First-principles data

Formula, Space group, Functional, Remark, E above hull [meV atom⁻¹], Density ρ [g/cm³]
NaSmSe2, R-3m, r2SCAN+rVV10, 4f levels left out, 0.0, 5.26